Calculated properties

formula  space group  theory  remark  result
Ti2MnF9  No. 164  r²SCAN  -  total spin moment 6.0 μB per formula unit
Ra6Ca7H26  No. 12  r²SCAN  -  magnetic moment 0.00 μB/formula unit
IrAgCoCu  No. 156  GGA-PBEsol  another spin order may be lower  magnetic moment 2.18 μB per formula unit
Cs2Au5In8  No. 164  r²SCAN  -  magnetic moment per formula unit 0.00 μB